First-principles data

Compound, Symmetry, System, Method, Remark, Result
TaNb₆Pd, "I4/mmm, tetragonal", -, r²SCAN, "metallic, and in good metals electrons carry most of the heat", "electronic part of the thermal conductivity at 300 K derived from the electrical resistivity via the W–F law 28 W/mK; ratio of bulk to shear moduli (K/G) 3.22; longitudinal speed of sound 5.14 km s⁻¹; shear wave velocity 2.41 km s⁻¹; Debye-averaged speed of sound 2.71 km s⁻¹; Debye temp. 310 K; κL,min 0.82 W/mK"
Rb3CeAc2S6, C2/m, -, r²SCAN+rVV10, -, average vibrational frequency of the rubidium atoms 79 cm-1; average vibrational frequency of the cerium atoms 111 cm-1; average vibrational frequency of the actinium atoms 86 cm-1; average vibrational frequency of the sulfur atoms 194 cm-1
TiO(SO₄) (titanium oxide sulfate), "C2/c, monoclinic", -, r²SCAN + SOC, -, spin splitting ΔEVB 0.00 meV; valence-band spin-splitting coefficient α 0.00 eV Å; conduction-electron spin splitting 0.00 meV; SOC-induced spin-splitting parameter α (conduction band) 0.00 eV Å
PuRh₂Si₂ (103), "I4/mmm, tetragonal", "top layer Rh, then Si", r²SCAN, -, atom-projected moment m of the Pu atoms closest to the surface 5.09 μ_B
BaMgAl₄CSe₆, "F-43m, cubic", -, r²SCAN, -, net magnetization 0.0 μB/atom
InGaV₂O₆, "P-1, triclinic", -, r²SCAN+U, -, density 5.50 g/cm3; E_hull (compound itself excluded from the hull) 63 meV/atom
BaZn2(AsO4)2, R-3, at 600 K, r²SCAN, -, median heat-carrier MFP 5.7 nm; median group velocity of heat-carrying phonons 2.4 km s⁻¹; median lifetime of heat-carrying phonons 2.4 ps
Cu4GeP10, R3m, -, r²SCAN, -, bulk modulus B 57.0 GPa
K₂SnS₂, "P2₁/c, monoclinic", -, r²SCAN+rVV10, -, mean Bader effective charge QB of K 0.80 e; mean Bader effective charge QB of Sn 0.83 e; mean Bader effective charge QB of S -1.22 e
CsPCl₆, "R-3m, rhombohedral", -, r²SCAN+rVV10, -, formation energy from the elements -1.2 eV/atom
BaCuCo₂F₈, "P-1, triclinic", -, r²SCAN+U, -, effective mass of holes in the [1−10] direction 7.3 m₀
Cs₂Sm₂ZrS₆, "C2/m, monoclinic", -, r²SCAN+rVV10, -, formation energy from the elements -2.1 eV/atom